BaBe(PO4)F (space group Cc); r2SCAN shifted to the HSE06 gap; direct absorption onset at α = 1 μm⁻¹ 8.69 eV; calculated onset energy in excess of the band gap E$_g$ 0.57 eV; direct absorption onset at α = 10 μm⁻¹ 8.85 eV; direct contribution to the absorption coefficient at 589 nm 0.00 per μm; ideal solar conversion efficiency of a 0.5 micron thick PV cell without phonon-assisted absorption 0.0 %